At the DFT (r2SCAN) level, rutile MgF2 (space group P42/mnm) shows a √⟨u_c²⟩ of Mg at 298 K of 0.069 angstrom, a root mean square atomic displacement (Mg, ⊥ c, 298 K) of 0.079 angstrom, a √⟨u_c²⟩ of F at 298 K of 0.082 angstrom and a root mean square atomic displacement (F, ⊥ c, 298 K) of 0.095 angstrom.
According to r2SCAN+U, NiAgF₃ (space group Pnma) has a F a-axis RMS displacement at 298 K of 0.125 angstrom, a √⟨u_b²⟩ of F at 298 K of 0.121 angstrom and a √⟨u_c²⟩ of F at 298 K of 0.115 angstrom.